compound	symmetry	method	remark	result
Sr₂HfRuO₆	P4/mmm	GGA-PBE	-	unit cell volume (10 atoms) 132.8 Å³
PdPtSn2	Pmn21	MACE-MPA-0 (machine-learned potential)	-	conventional cell volume 161.0 Å³; number of formula units Z 2
Ga<sub>2</sub>AlP<sub>2</sub>As	I-4m2	GGA-PBEsol	-	cell volume V 252.4 Å³; number of formula units Z 2
beta-cristobalite SiO<sub>2</sub>	Fd-3m	GGA-PBE	-	cell volume V 415.4 Å³; number of formula units Z 8
Nb<sub>6</sub>IrPd	I4/mmm	rVV10	-	unit-cell volume (Z = 2) 283.4 Å³
Ti<sub>3</sub>RuGa<sub>2</sub>Ge<sub>3</sub>	Amm2	r²SCAN	-	cell volume 284.2 Å³; number of formula units Z 2
MnInO(AsO<sub>4</sub>)	P-1	r2SCAN+U+rVV10	-	volume of the conventional unit cell (Z = 4) 403.2 Å³; volume per atom 12.60 Å³
PuGa	Pm-3m	DFT-LDA	-	unit cell volume 40.98 Å³; number of formula units Z 1
CsCl-type LiHg	-	r²SCAN	-	cell volume V 36.54 Å³; number of formula units Z 1
rock-salt CdS	-	PET-OMat-S (machine-learned potential)	-	unit cell volume 166.8 Å³; number of formula units Z 4; volume per atom 20.85 Å³
Fe<sub>5</sub>Co<sub>4</sub>	I4/mmm	r²SCAN	-	volume of the conventional unit cell (Z = 2) 205.2 Å³
tetragonal perovskite BaTiO<sub>3</sub>	-	GGA-PBE	doubtful	unit cell volume 66.50 Å³; number of formula units Z 1
CoCu<sub>7</sub>	P-6m2	r²SCAN	-	volume of the unit cell (8 atoms) 99.81 Å³; volume per atom 12.48 Å³
TiPdSi	Pnma	HSEsol	-	volume of the conventional unit cell (Z = 4) 171.0 Å³
InGa<sub>2</sub>AlO<sub>6</sub>	R3	GGA-PBE	-	conventional cell volume (hexagonal axes) 314.8 Å³; number of formula units Z 3; volume per atom 10.49 Å³
NiAu<sub>2</sub>In	P4/mmm	r²SCAN	-	unit cell volume 66.40 Å³; number of formula units Z 1